DFT results

BiMnO(PO4) [P-1] (at 300 K) was studied in r2SCAN+U, where its phonon frequency below which 50% of the heat is carried for a grain size of 100 nm equals 48 cm⁻¹ and its phonon frequency below which 90% of the heat is carried for a grain size of 100 nm equals 225 cm⁻¹.
Within r2SCAN+rVV10, KSmS2 [R-3m] (at 600 K) is found to have a phonon frequency below which 50% of the heat is carried for a grain size of 100 nm of 73 cm⁻¹ and a phonon frequency below which 90% of the heat is carried for a grain size of 100 nm of 133 cm⁻¹.
Cs2SnGe3O9 [P63/m] (at 300 K) was studied in r²SCAN, where its phonon frequency below which 50% of the heat is carried for a grain size of 100 nm equals 50 cm⁻¹ and its phonon frequency below which 90% of the heat is carried for a grain size of 100 nm equals 223 cm⁻¹.
Na5TaO5 [C2/c] (at 300 K) was studied in r²SCAN, where its phonon frequency below which 50% of the heat is carried for a grain size of 100 nm equals 66 cm⁻¹ and its phonon frequency below which 90% of the heat is carried for a grain size of 100 nm equals 266 cm⁻¹.
Within r²SCAN, Sc3AlO6 [R-3] (at 600 K) is found to have a phonon frequency below which 50% of the heat is carried for a grain size of 100 nm of 128 cm⁻¹ and a phonon frequency below which 90% of the heat is carried for a grain size of 100 nm of 282 cm⁻¹.
Within r²SCAN, gamma-manganese tetraphosphide (at 300 K) is found to have a phonon frequency below which 50% of the heat is carried for a grain size of 100 nm of 158 cm⁻¹ and a phonon frequency below which 90% of the heat is carried for a grain size of 100 nm of 274 cm⁻¹.
Rh2(SeO3)3 [P63/m] (at 300 K) was studied in r²SCAN, where its phonon frequency below which 50% of the heat is carried for a grain size of 100 nm equals 53 cm⁻¹ and its phonon frequency below which 90% of the heat is carried for a grain size of 100 nm equals 148 cm⁻¹.
BiTeSe [C2/m] (at 600 K) was studied in r2SCAN+rVV10, where its phonon frequency below which 50% of the heat is carried for a grain size of 100 nm equals 28 cm⁻¹ and its phonon frequency below which 90% of the heat is carried for a grain size of 100 nm equals 68 cm⁻¹.
MgNi2IrO6 [R3] (at 300 K) was studied in r2SCAN+U, where its phonon frequency below which 50% of the heat is carried for a grain size of 100 nm equals 90 cm⁻¹ and its phonon frequency below which 90% of the heat is carried for a grain size of 100 nm equals 166 cm⁻¹.
CaAl2S4 [Pnma] (at 300 K) was studied in r²SCAN, where its phonon frequency below which 50% of the heat is carried for a grain size of 100 nm equals 69 cm⁻¹ and its phonon frequency below which 90% of the heat is carried for a grain size of 100 nm equals 203 cm⁻¹.
baddeleyite-type NbON [P21/c] (at 300 K) was studied in r²SCAN, where its phonon frequency below which 50% of the heat is carried for a grain size of 100 nm equals 137 cm⁻¹ and its phonon frequency below which 90% of the heat is carried for a grain size of 100 nm equals 332 cm⁻¹.
Within r2SCAN+rVV10, CsDyCdSe3 [Cmcm] (at 600 K) is found to have a phonon frequency below which 50% of the heat is carried for a grain size of 100 nm of 40 cm⁻¹ and a phonon frequency below which 90% of the heat is carried for a grain size of 100 nm of 122 cm⁻¹.
Within r²SCAN, double perovskite Sr2InTaO6 (at 300 K) is found to have a phonon frequency below which 50% of the heat is carried for a grain size of 100 nm of 75 cm⁻¹ and a phonon frequency below which 90% of the heat is carried for a grain size of 100 nm of 326 cm⁻¹.
Within r²SCAN, Ba2InO3Br [P4/nmm] (at 300 K) is found to have a phonon frequency below which 50% of the heat is carried for a grain size of 100 nm of 66 cm⁻¹ and a phonon frequency below which 90% of the heat is carried for a grain size of 100 nm of 339 cm⁻¹.
strontium metavanadate [Pnma] (at 600 K) was studied in r²SCAN, where its phonon frequency below which 50% of the heat is carried for a grain size of 100 nm equals 91 cm⁻¹ and its phonon frequency below which 90% of the heat is carried for a grain size of 100 nm equals 613 cm⁻¹.
Within r2SCAN+rVV10, Cd2ZnTe2Se [Cmc21] (at 300 K) is found to have a phonon frequency below which 50% of the heat is carried for a grain size of 100 nm of 35 cm⁻¹ and a phonon frequency below which 90% of the heat is carried for a grain size of 100 nm of 95 cm⁻¹.